Calculated properties

Zn₂In₄Se₇S [Pm]
functional: LDA
remark: doubtful: it includes the strain energy of another functional's geometry
energy of mixing from ZnIn2S4 and ZnIn2Se4 in the R3m structure: 0.502 meV/atom